Calculations on FeN2Sr (P-1, No. 2) with Boltzmann equation in the hybrid HSE06 (remark: without scattering by spins) yield a ratio of the largest to the smallest principal lattice thermal conductivity at 300 K calculated with the HSE06 hybrid functional of 1.46, a HSE06 lattice thermal conductivity along the least conductive direction at 300 K of 2.19 W/(m K) and an average lattice thermal conductivity at 300 K from the Boltzmann transport equation (HSE06) of 2.71 W/(m K).